PBEsol+DMFT run on hexagonal Zn6TiSc2 (P6/mmm, hexagonal), (10-10) surface plane, 19.2 Å thick finished: electronic heat capacity coefficient γ = 24.273 mJ/(mol K²)
r²SCAN+U run on orthorhombic Fe2GdBaO5 (Pmma, orthorhombic) finished: isochoric heat capacity (50 K) = 38.7 J/(mol K), isochoric heat capacity (100 K) = 91.8 J/(mol K), isochoric heat capacity (200 K) = 157.5 J/(mol K), isochoric heat capacity (298 K) = 187.2 J/(mol K), isochoric heat capacity (600 K) = 213.3 J/(mol K), isochoric heat capacity (1000 K) = 220.5 J/(mol K)
PBEsol+DMFT at 600 K with a fixed double counting run on orthorhombic NiCoY (Imma, orthorhombic) finished: magnetic ions' share of the states at the poorer edge of the gap by DMFT, taken as 0 if there is no gap or a wide band sets it = 0.00 %, electronic heat capacity coefficient by DMFT = 15.3 mJ/(mol K²)
r2SCAN meta-GGA run on hexagonal Nb5Ge3B (P6_3/mcm, hexagonal) finished: vibrational entropy (50 K) = 12.6 J/(mol K), vibrational entropy (100 K) = 63.9 J/(mol K), vibrational entropy (200 K) = 166.5 J/(mol K), vibrational entropy (298 K) = 243.0 J/(mol K), vibrational entropy (600 K) = 389.7 J/(mol K), vibrational entropy (1000 K) = 502.2 J/(mol K)
PBEsol+DMFT run on trigonal Cu2Ni3Co (P3m1, trigonal), +2.4% uniaxial deformation along [11-20], cell otherwise fixed finished: electronic heat capacity coefficient γ = 60.96 mJ/(mol K²)
r²SCAN+rVV10 run on Cu2MgSnTe4 (P-42m) finished: isochoric heat capacity (50 K) = 86.4 J/(mol K), isochoric heat capacity (100 K) = 147.2 J/(mol K), isochoric heat capacity (200 K) = 182.4 J/(mol K), isochoric heat capacity (298 K) = 191.2 J/(mol K), isochoric heat capacity (600 K) = 197.6 J/(mol K), isochoric heat capacity (1000 K) = 198.4 J/(mol K)
r2SCAN meta-GGA run on monoclinic Cr2Hf2C3 (C2/m, monoclinic) finished: energy above hull = 56 meV/atom, cohesive energy = 6.64 eV/atom, states at Fermi level = 0.35 per eV per atom, unenhanced Sommerfeld coefficient = 5.81 mJ/(mol K²), density = 10 g/cm³, formation energy with spin-orbit coupling = -0.566 eV/atom
PBEsol+DMFT run on PdSi2P3 (Imm2) finished: electronic heat capacity coefficient γ = 1.740 mJ/(mol K²)
r²SCAN, harmonic, at constant volume run on orthorhombic AuPtEr2 (Pmc2_1, orthorhombic) finished: harmonic heat capacity at 298 K by r2SCAN = 98.0 J/(mol K)
PBEsol+DMFT run on monoclinic SnNbZr2S8 (P2/m, monoclinic) finished: electronic heat capacity coefficient γ = 9.36 mJ/(mol K²)
r²SCAN+rVV10 run on non-crystalline titanium niobium tantalum oxide (Ti0.63Nb0.3Ta0.07O2.185) (remark: a learned potential made the glass) finished: vibrational entropy at 300 K = 2.13 k_B per atom, zero-point energy = 74.0 meV/atom
r2SCAN meta-GGA run on Sc3Ni2Cu2 (C2/m) finished: energy above hull = 106 meV/atom, cohesive energy = 4.43 eV/atom, states at Fermi level = 0.58 per eV per atom, unenhanced Sommerfeld coefficient = 9.52 mJ/(mol K²), density = 5.67 g/cm³
r2SCAN meta-GGA run on tetragonal In2ZnRh4Y (P4/mmm, tetragonal) finished: energy above hull = 0.0 meV/atom, cohesive energy = 4.68 eV/atom, states at Fermi level = 0.17 per eV per atom, unenhanced Sommerfeld coefficient = 3.28 mJ/(mol K²), density = 10.07 g/cm³
r2SCAN meta-GGA run on LaPd4Ga2 (P42/mnm) finished: energy above hull = 51 meV/atom, cohesive energy = 4.49 eV/atom, states at Fermi level = 0.40 per eV per atom, unenhanced Sommerfeld coefficient = 6.65 mJ/(mol K²), density = 9.42 g/cm³
r2SCAN meta-GGA run on orthorhombic Ga8Rh3Y3 (Immm, orthorhombic) finished: isochoric heat capacity (50 K) = 109 J/(mol K), isochoric heat capacity (100 K) = 239 J/(mol K), isochoric heat capacity (200 K) = 315 J/(mol K), isochoric heat capacity (298 K) = 333 J/(mol K), isochoric heat capacity (600 K) = 344 J/(mol K), isochoric heat capacity (1000 K) = 347 J/(mol K)
r2SCAN meta-GGA run on orthorhombic Ag14PtPd (Amm2, orthorhombic) finished: energy above hull = 13 meV/atom, cohesive energy = 3.14 eV/atom, states at Fermi level = 0.30 per eV per atom, unenhanced Sommerfeld coefficient = 11.2 mJ/(mol K²), density = 11.09 g/cm³, formation energy with spin-orbit coupling = -0.016 eV/atom